Calculated properties

We ran r2SCAN on zinc tantalum nitride (ZnTaN2) (R-3m) and found that its density is 9.03 g/cm³, its energy above competing phases is 247 meV/atom, its cohesive energy is 5.40 eV/atom and its states at Fermi level is 0.40 per eV per atom.
When intermetallic Mg2CuIn (P63/mmc) is calculated with r2SCAN, the absorption of a small sphere in water (400 to 700 nm) is 7.4 μm²/μm³ and the absorption of a small sphere in water (700 to 1350 nm) is 3.3 μm²/μm³.
We ran PET-MAD-S 1.6 (machine-learned potential) on intermetallic Sc2Cu2Sn (P4/mbm) and found that its volume is 17.9 Å³ per atom.
We ran r2SCAN on terbium manganese germanide (TbMn6Ge6) (P6/mmm) and found that its volume is 14.6 Å³ per atom.
When intermetallic CaSc3Ga4 (P4/mmm) is calculated with r2SCAN, the mean interband ε2 from 800 to 2500 nm is 23.
We ran r2SCAN on Nb2Zn2Al (Cmmm) (remark: elastically unstable) and found that its elastic constant (C11) is 229 GPa, its elastic constant (C12) is 109 GPa, its elastic constant (C13) is 103 GPa, its elastic constant (C22) is 258 GPa, its elastic constant (C23) is 76.3 GPa and its elastic constant (C33) is 253 GPa.
When TaB (tantalum monoboride) (Cmcm) is calculated with HSE06 with spin–orbit coupling, the undoped Seebeck coefficient (a, 300 K) is -11 μV/K, the undoped Seebeck coefficient (a, 600 K) is -20 μV/K, the undoped Seebeck coefficient (a, 900 K) is -27 μV/K, the undoped Seebeck coefficient (b, 300 K) is -16 μV/K, the undoped Seebeck coefficient (b, 600 K) is -30 μV/K and the undoped Seebeck coefficient (b, 900 K) is -42 μV/K.
When NaInP2S6 (Fdd2) is calculated with HSE06, the computed band gap is 3.34 eV.
When strontium magnesium nickel fluoride (SrMg2NiF8) (Cmmm) is calculated with r2SCAN+U, the shear modulus is 35.2 GPa, the Young's modulus is 93.8 GPa, the Poisson ratio is 0.33, the density is 3.74 g/cm³, the hydrostatic bulk modulus is 92.4 GPa and the universal anisotropy index is 3.3.
When rubidium strontium calcium phosphide (Rb2SrCaP2) (P-4m2) is calculated with HSE06, the hole mass (harmonic mean over directions) is 1.067 m_e.
We ran r2SCAN with spin–orbit coupling on n-type carriers in C4H12CaO10 (P-1) (remark: The electrons are so heavy that they may hop rather than move in bands, which the calculation assumes) and found that its Seebeck coefficient at 300 K (doping 1e+18 per cm³) is -686 μV/K, its Seebeck coefficient at 300 K (doping 1e+19 per cm³) is -488 μV/K, its Seebeck coefficient at 300 K (doping 1e+20 per cm³) is -292 μV/K and its Seebeck coefficient at 300 K (doping 1e+21 per cm³) is -108 μV/K.
We ran r2SCAN+U on nickel iron niobium oxide (Ni2FeNbO6) (R3) and found that its rms displacement at 298 K (Ni, c) is 0.069 Å, its rms displacement at 298 K (Ni, perpendicular to c) is 0.066 Å, its rms displacement at 298 K (Fe, c) is 0.067 Å, its rms displacement at 298 K (Fe, perpendicular to c) is 0.065 Å, its rms displacement at 298 K (Nb, c) is 0.058 Å and its rms displacement at 298 K (Nb, perpendicular to c) is 0.060 Å.
We ran r2SCAN on vanadium phosphide (V7P4) (C2/m) and found that its nearest neighbours (V–P) is 2.29 Å.
When (C4H4N2)(C6H2O2F4) (P-1) is calculated with r2SCAN+rVV10, the elastic constant (C44) is 23.7 GPa, the elastic constant (C55) is 5.4 GPa, the elastic constant (C66) is 5.3 GPa, the elastic constant (C14) is -3.1 GPa, the elastic constant (C15) is 0.9 GPa and the elastic constant (C16) is -0.6 GPa.
When NbSe2Br2 (C2/m) (temp. 300 K) is calculated with r2SCAN+rVV10, the median speed (heat carriers along the worst direction) is 1.2 km/s and the median lifetime (heat carriers along the worst direction) is 43 ps.
We ran r2SCAN on Sc6GeAs2Se3 (C2/m) and found that its mean Bader basin volume (Sc) is 11.3 Å³, its mean Bader basin volume (Ge) is 30.1 Å³, its mean Bader basin volume (As) is 29.9 Å³ and its mean Bader basin volume (Se) is 29.9 Å³.